Q: What does r²SCAN give for lanthanum cobalt ruthenium germanide (LaCoRuGe2) (I-4m2, tetragonal)?
A: The unit-cell volume (Z = 2) is 179.7 Å³ and the volume per atom is 17.97 Å³.